Pd14PtBi in Amm2 / r2SCAN / ΔH_f: 0.0 eV per atom
hexagonal Ru3Zn in P-6m2, +2% equibiaxial strain in (10-10) / LDA / density of states N(E) averaged over approximately E_F ± 0.2 eV: 0.618 states/eV per atom / Fermi-surface average of v_F: 4.765 10⁵ m/s
monoclinic AcH(CN2) in P21/m / r2SCAN / average Bader charge of Ac: 2.22 e / average Bader charge of C: 1.73 e / average Bader charge of N: -1.64 e / average Bader charge of H: -0.66 e
Cr8Fe in I4/mmm / r2SCAN + spin-orbit coupling / local orbital moment on Fe for spin quantisation along the c axis: 0.033 μ_B / m_L(Fe) with spins along the a direction: 0.034 μ_B